We ran r2SCAN meta-GGA on orthorhombic Ca2LaPdPt2Sn3 [Amm2] and found that its bulk modulus is 88 GPa.

We ran r2SCAN meta-GGA on trigonal GaGeO3 [P-31m] and found that its magnetic moment is 0.00 μB per atom.

We ran r2SCAN+rVV10 on rhombohedral K4Np3PuS8 [R-3m] and found that its energy above hull is 0.0 meV/atom, its cohesive energy is 4.88 eV/atom, its density is 5.27 g/cm³ and its formation energy with spin-orbit coupling is -1.916 eV/atom.

We ran r2SCAN+rVV10 on hexagonal Rb2K3AgP2 [P6_3/mmc] and found that its theoretical band gap is 0.65 eV.

We ran GGA-PBEsol on orthorhombic Co2PdSiO4 [Fmm2] (biaxial ε_∥ = +3%, (001) plane) and found that its largest spin moment on one atom is 2.269 μB, its energy relative to the unstrained cell is 7.064 meV/atom and its mean in-plane stress, positive in tension is 3.285 GPa.

When orthorhombic SO2 [P2_12_12_1] (pressure: 8 GPa) is calculated with PET-OMat-S+D3(BJ) (machine-learned potential), the lowest optical phonon at the zone centre (negative if imaginary) is 92.62 cm⁻¹.

When trigonal Rb2NaRhH6 [P-3m1] (T = 300 K) is calculated with r2SCAN meta-GGA, the cubic forces at classical thermal displacements percent of harmonic is 21, the four phonon percent of heat carrying phonons scattering is 10 and the tunnelling percent of conductivity is 6.

We ran r2SCAN meta-GGA on hexagonal Mg4Rh2GaSi [P-6m2] and found that its states at the Fermi level per eV per atom of its element (Rh 4d) is 0.42, its states at the Fermi level per eV per atom of its element (Ga 4s) is 0.071, its states at the Fermi level per eV per atom of its element (Ga 4p) is 0.79 and its states at the Fermi level per eV per atom of its element (Si 3p) is 0.58.

When the (10-10) surface of Ba3SnN [P63/mmc] is calculated with r2SCAN+rVV10, the surface energy is 0.48 J/m².

We ran r2SCAN+rVV10 on I-42d MgGeP2(110) grown on P-3m1 CaCd2Sb2(0001) and found that its work of separation is 0.738 J/m², its shortest distance across is 2.48 Å and its interface dipole is 0.924 eV.

We ran r2SCAN + spin-orbit coupling on Bi6GeSe10 [R-3m] (remark: The undoped crystal's own electrons and holes change the coefficient by 10 μV/K or more up to 10¹⁸ per cm³ at 300 K, up to 10¹⁹ at 600 K and up to 10²⁰ at 900 K, and the second set's often at heavier doping and lower temperature too. Those values, of which some even have their sign reversed, hang on the gap, and on giving electrons and holes the same relaxation time. r2SCAN usually makes a gap too narrow. HSE06 gives these bands a gap of 0.18 eV) and found that its undoped conductivity over relaxation time (a, 300 K) is 0.14 ×10¹⁸ per Ω m s, its undoped conductivity over relaxation time (a, 600 K) is 0.99 ×10¹⁸ per Ω m s and its undoped conductivity over relaxation time (a, 900 K) is 2.8 ×10¹⁸ per Ω m s.

When orthorhombic Sc2HfIr3Ge3 [Amm2] is calculated with r2SCAN meta-GGA, the states at the Fermi level is 0.37 per eV per atom.

When Ni5As [Cmmm] is calculated with MACE-MPA-0 (machine-learned potential), the lowest optical phonon at the zone centre (negative if imaginary) is 124.4 cm⁻¹.

When triclinic C6H9BrN2O6P2 [P-1] is calculated with r2SCAN+rVV10, the bulk over shear modulus is 2.06, the longitudinal sound speed is 3.96 km/s, the transverse sound speed is 2.15 km/s, the mean sound speed is 2.40 km/s, the Debye temperature is 324 K and the minimum lattice thermal conductivity is 0.94 W/(m K).

We ran r2SCAN meta-GGA on a (001)-oriented surface of siliceous ferrierite (SiO2) [Immm] and found that its surface ionization energy is 5.75 eV. When SiO2 (amorphous) is measured, the surface ionisation energy is 9.4 eV.

When monoclinic Na2MgZrSeS3 [C2/m] (ordered, space group C2/m, 50% unlike pairs) is calculated with r2SCAN meta-GGA, the hole mass (harmonic mean over directions) is 0.621 m_e and the energy relative to the Pm order is -5.109 meV/atom.